First-principles data

We ran r²SCAN on NaBC2O6 (space group C2) and found that its magnetic moment per formula unit is 0.00 μB.
We ran r²SCANh on Be8Ge7AsP16 (space group P-4) and found that its magnetic moment per formula unit is 0.00 μB.